{"compound": "Tl knocked out of GaAs at +1.5% strain", "method": "PBEsol with the dimer method", "barrier against return [eV]": 0.105}